formula  theory  remark  result
amorphous Si34Ge33Se33  r2SCAN+rVV10  a learned potential made the glass  average Born effective charge of Ge 0.66 e; average Born effective charge of Se -1.71 e; average Born effective charge of Si 1.02 e
non-crystalline Zr0.83Ba0.17O1.83  r2SCAN+rVV10  a learned potential made the glass  average Born effective charge of Ba 2.85 e; average Born effective charge of O -2.53 e; average Born effective charge of Zr 5.00 e
non-crystalline Hf0.53Mg0.47O1.53  r2SCAN+rVV10  a learned potential made the glass  average Born effective charge of Hf 4.71 e; average Born effective charge of Mg 2.12 e; average Born effective charge of O -2.28 e
non-crystalline Si–C–N (49 at.% Si, 40 at.% C and 11 at.% N, density 2.800 g/cm³)  r2SCAN+rVV10  a learned potential made the glass  average Born effective charge of C -2.59 e; average Born effective charge of N -2.95 e; average Born effective charge of Si 2.75 e